* Hg(IO3)2 (P21): r2SCAN and r2SCAN+rVV10 (remark: signs depend on the cell's orientation) ionic Pockels tensor component r22^ion 6.00 pm/V, ionic Pockels tensor component r61^ion 5.16 pm/V, ionic Pockels tensor component r52^ion 2.75 pm/V, ionic Pockels tensor component r12^ion 1.65 pm/V, ionic Pockels tensor component r43^ion 0.65 pm/V, ionic Pockels tensor component r32^ion 0.21 pm/V
* AlNb3(AsO4)6 (R3): DFT-r2SCAN (remark: signs depend on the cell's orientation) ionic Pockels tensor component r33^ion 1.26 pm/V, ionic Pockels tensor component r11^ion 0.61 pm/V, ionic Pockels tensor component r22^ion -0.15 pm/V, ionic Pockels tensor component r41^ion -0.11 pm/V, ionic Pockels tensor component r13^ion 0.07 pm/V, ionic Pockels tensor component r51^ion 0.08 pm/V
* Li2SrGeS4 (I-42m): DFT-r2SCAN (remark: signs depend on the cell's orientation) ionic Pockels tensor component r63^ion 0.34 pm/V, ionic Pockels tensor component r41^ion 0.02 pm/V
* KAl2(PO4)2F·4H2O (Pba2): r2SCAN and r2SCAN+rVV10 (remark: signs depend on the cell's orientation) ionic Pockels tensor component r42^ion -1.72 pm/V, ionic Pockels tensor component r51^ion -1.00 pm/V, ionic Pockels tensor component r13^ion -0.89 pm/V, ionic Pockels tensor component r23^ion -0.69 pm/V, ionic Pockels tensor component r33^ion -0.42 pm/V
* ZnGaAlTeSe3 (P1): r2SCAN and r2SCAN+rVV10 (remark: signs depend on the cell's orientation) ionic Pockels tensor component r63^ion -0.25 pm/V, ionic Pockels tensor component r41^ion -0.20 pm/V, ionic Pockels tensor component r52^ion -0.21 pm/V, ionic Pockels tensor component r11^ion -0.28 pm/V, ionic Pockels tensor component r23^ion -0.22 pm/V, ionic Pockels tensor component r53^ion -0.20 pm/V
* BaSiTeO6 (P312): DFT-r2SCAN (remark: signs depend on the cell's orientation) ionic Pockels tensor component r22^ion 0.39 pm/V, ionic Pockels tensor component r41^ion 0.20 pm/V
* Ba2GeTe2F2 (P-4m2): r2SCAN and r2SCAN+rVV10 (remark: signs depend on the cell's orientation) ionic Pockels tensor component r13^ion -6.55 pm/V, ionic Pockels tensor component r51^ion 0.00 pm/V
* InAlSeS2 (Cmc21): r2SCAN and r2SCAN+rVV10 (remark: signs depend on the cell's orientation) ionic Pockels tensor component r23^ion -1.89 pm/V, ionic Pockels tensor component r33^ion -0.37 pm/V, ionic Pockels tensor component r13^ion -0.32 pm/V, ionic Pockels tensor component r42^ion 0.04 pm/V, ionic Pockels tensor component r51^ion 0.92 pm/V
* Li2ZnGeS4 (Pc): DFT-r2SCAN (remark: signs depend on the cell's orientation) ionic Pockels tensor component r11^ion -0.28 pm/V, ionic Pockels tensor component r21^ion 0.08 pm/V, ionic Pockels tensor component r62^ion 0.08 pm/V, ionic Pockels tensor component r53^ion -0.02 pm/V, ionic Pockels tensor component r31^ion 0.06 pm/V, ionic Pockels tensor component r13^ion -0.26 pm/V
* BiCu2AlSe4 (I-42m): r2SCAN and r2SCAN+rVV10 (remark: signs depend on the cell's orientation) ionic Pockels tensor component r41^ion 0.97 pm/V, ionic Pockels tensor component r63^ion -0.37 pm/V
* Zn3MoN4 (Pmn21): DFT-r2SCAN (remark: signs depend on the cell's orientation) ionic Pockels tensor component r51^ion -0.64 pm/V, ionic Pockels tensor component r13^ion -0.57 pm/V, ionic Pockels tensor component r33^ion 0.03 pm/V, ionic Pockels tensor component r23^ion -0.24 pm/V, ionic Pockels tensor component r42^ion -0.15 pm/V
* SrCaAl2Si2N6 (P1): DFT-r2SCAN (remark: signs depend on the cell's orientation) ionic Pockels tensor component r11^ion -0.74 pm/V, ionic Pockels tensor component r13^ion -0.30 pm/V, ionic Pockels tensor component r31^ion -0.58 pm/V, ionic Pockels tensor component r51^ion -0.18 pm/V, ionic Pockels tensor component r53^ion -0.53 pm/V, ionic Pockels tensor component r52^ion -0.32 pm/V
* SrLaMgTaO6 (Pc): DFT-r2SCAN (remark: signs depend on the cell's orientation) ionic Pockels tensor component r42^ion -3.82 pm/V, ionic Pockels tensor component r23^ion -3.69 pm/V, ionic Pockels tensor component r13^ion 3.02 pm/V, ionic Pockels tensor component r51^ion 2.52 pm/V, ionic Pockels tensor component r11^ion -1.38 pm/V, ionic Pockels tensor component r31^ion 1.16 pm/V
* ZnIn2Te2Se2 (P1): r2SCAN and r2SCAN+rVV10 (remark: signs depend on the cell's orientation) ionic Pockels tensor component r63^ion -0.87 pm/V, ionic Pockels tensor component r52^ion -0.32 pm/V, ionic Pockels tensor component r41^ion -0.34 pm/V, ionic Pockels tensor component r43^ion -0.42 pm/V, ionic Pockels tensor component r32^ion -0.26 pm/V, ionic Pockels tensor component r42^ion 0.42 pm/V
* LaCoSeO6 (P312): r2SCAN and r2SCAN+U (remark: signs depend on the cell's orientation) ionic Pockels tensor component r22^ion -0.29 pm/V, ionic Pockels tensor component r41^ion -0.32 pm/V
* ordered Mg0.75Zn0.25O (P-43m): DFT-r2SCAN (remark: signs depend on the cell's orientation) ionic Pockels tensor component r41^ion 1.02 pm/V
* ordered W0.5Mo0.5S2 (P-6m2): r2SCAN and r2SCAN+rVV10 (remark: signs depend on the cell's orientation) ionic Pockels tensor component r22^ion -0.03 pm/V
* ordered In0.5Ga1.5O3 (Cm): DFT-r2SCAN (remark: signs depend on the cell's orientation) ionic Pockels tensor component r31^ion -4.70 pm/V, ionic Pockels tensor component r21^ion -3.33 pm/V, ionic Pockels tensor component r51^ion 2.19 pm/V, ionic Pockels tensor component r33^ion 2.04 pm/V, ionic Pockels tensor component r13^ion 1.67 pm/V, ionic Pockels tensor component r11^ion -2.39 pm/V
* Ge2B2O5 (P1): DFT-r2SCAN (remark: signs depend on the cell's orientation) ionic Pockels tensor component r11^ion -1.95 pm/V, ionic Pockels tensor component r23^ion -0.62 pm/V, ionic Pockels tensor component r21^ion -1.00 pm/V, ionic Pockels tensor component r33^ion -0.78 pm/V, ionic Pockels tensor component r32^ion 0.38 pm/V, ionic Pockels tensor component r52^ion -0.12 pm/V
* KAg2SbS4 (I-42m): r2SCAN and r2SCAN+rVV10 (remark: signs depend on the cell's orientation) ionic Pockels tensor component r41^ion 3.04 pm/V, ionic Pockels tensor component r63^ion 1.85 pm/V
* Na5Dy4Si4O16F (I-4): DFT-r2SCAN (remark: signs depend on the cell's orientation) ionic Pockels tensor component r63^ion 0.23 pm/V, ionic Pockels tensor component r41^ion 0.21 pm/V, ionic Pockels tensor component r13^ion -0.26 pm/V, ionic Pockels tensor component r51^ion -0.03 pm/V
* P2Se2O9 (Cc): DFT-r2SCAN (remark: signs depend on the cell's orientation) ionic Pockels tensor component r51^ion -8.99 pm/V, ionic Pockels tensor component r11^ion -5.70 pm/V, ionic Pockels tensor component r33^ion 3.40 pm/V, ionic Pockels tensor component r31^ion -3.53 pm/V, ionic Pockels tensor component r13^ion 3.56 pm/V, ionic Pockels tensor component r62^ion -2.51 pm/V
* BOF (boron fluoride oxide) (Cm): r2SCAN and r2SCAN+rVV10 (remark: signs depend on the cell's orientation) ionic Pockels tensor component r42^ion 0.65 pm/V, ionic Pockels tensor component r62^ion 0.66 pm/V, ionic Pockels tensor component r31^ion -0.13 pm/V, ionic Pockels tensor component r21^ion -0.03 pm/V, ionic Pockels tensor component r23^ion -0.13 pm/V, ionic Pockels tensor component r53^ion -0.04 pm/V
* Mg2SnGeP4 (I-4): DFT-r2SCAN (remark: signs depend on the cell's orientation) ionic Pockels tensor component r63^ion 0.62 pm/V, ionic Pockels tensor component r41^ion 0.45 pm/V, ionic Pockels tensor component r51^ion 0.00 pm/V, ionic Pockels tensor component r13^ion -0.07 pm/V